formula & symmetry & case & theory & remark & result \\
\hline
Zr$_{2}$Cu$_{3}$AuAl$_{2}$ intermetallic & P3m1, #156 & - & r2SCAN meta-GGA & - & wavelength of the reflectance dip 400 nm; reflectance at the dip 44 % \\
Y$_{2}$Sc$_{3}$Ir$_{2}$ intermetallic & C2/m, #12 & - & r2SCAN meta-GGA & - & electric field gradient V$_{zz}$ at Y 6.87 ×10²¹ V/m² \\
SrIrO4 & Cmc21 & - & r2SCAN meta-GGA & - & incompressibility 112 GPa \\
barium hafnium zirconium oxide Ba$_{2}$HfZrO$_{6}$ & Fm-3m, #225 & - & r2SCAN shifted to the HSE06 gap & - & direct-transition absorption onset at α = 10 × 10⁴ cm⁻¹ 5.72 eV; α$_{dir}$(589 nm) 0.00 per μm; ideal solar cell efficiency for a 0.5 μm thick absorber with direct absorption only 0.0 % \\
La2GeMoO8 & I-4 & - & HSE06 hybrid DFT & - & calculated band-gap energy 3.92 eV \\
barium strontium fluoride Ba$_{4}$SrF$_{10}$ & I4/m, #87 & - & r2SCAN meta-GGA & - & electric field gradient V$_{zz}$ at Ba 1.95 ×10²¹ V/m²; asymmetry parameter η of the Ba EFG tensor 0.81; magnitude of C$_{Q}$(Ba) 11.2 MHz; highest zero-field quadrupole resonance frequency of the Ba nuclei 6.16 MHz; electric field gradient V$_{zz}$ at Sr 0.075 ×10²¹ V/m²; asymmetry parameter η of the Sr EFG tensor 0.00 \\
K5Na3I8 & R-3m & - & r2SCAN+rVV10 & - & energy above the hull (EAH) 13 meV per atom; E$_{coh}$ per atom 2.82 eV/atom; mass density 3.40 g/cm^3; formation energy with SOC -1.583 eV/atom \\
scandium selenide Sc$_{2}$Se & Pnma, #62 & - & r2SCAN meta-GGA & - & net spin moment 0.14 μB/atom \\
B$_{7}$BaCsIr$_{4}$N$_{7}$Pt$_{2}$Te$_{12}$Tl & P3, #143 & - & r2SCAN+rVV10 & - & mass density 6.90 g/cm^3; energy relative to competing phases 99 meV per atom; E$_{coh}$ per atom 5.29 eV/atom \\
Br$_{2}$Sr$_{2}$Te & R-3m, #166 & +2.25% [0001] uniaxial strain, lateral dimensions fixed & HSE06+D3 & without LO-TO splitting & highest phonon wavenumber at q = 0 (without LO–TO splitting) 159 1/cm \\
Mg$_{4}$IrCuIn$_{2}$ intermetallic & P-6m2, #187 & - & r2SCAN+rVV10 & - & electronic density of states near the Fermi level (within about 0.2 eV) 0.346 states/eV per atom \\
Ba$_{3}$CF$_{7}$O$_{3}$Sc & Cmcm, #63 & Cl atom occupying an O lattice site ($\mathrm{Cl_{O}}$), 8g position, fractional coordinates 0.1, 0.59, 0.25, growth environment where the defect forms most readily & r2SCAN with HSE06 band edges & further charges may be stable & formation energy (charge 0, Fermi level at VBM) 3.14 eV; formation energy (charge -1, Fermi level at VBM) 6.72 eV \\